Calculated properties

Crystal & Space group & Functional & Result \\
\hline
InGaS$_{3}$ & C2/m, No. 12 & DFT (PBEsol) & conventional cell volume (Z = 4) 420.2 Å³; volume per atom 21.01 Å³ \\
BaHf(PO4)2 & C2/m & r2SCAN0 & conventional cell volume 354.2 Å³; number of formula units Z 2 \\